Simulation summary

compound, space group, functional, vibrational entropy (50 K) [J/(mol K)], vibrational entropy (100 K) [J/(mol K)], vibrational entropy (200 K) [J/(mol K)], vibrational entropy (298 K) [J/(mol K)], vibrational entropy (600 K) [J/(mol K)], vibrational entropy (1000 K) [J/(mol K)]
PdRhO2, R-3m, r2SCAN, 6.0, 20.8, 50.8, 76.8, 135.6, 183.6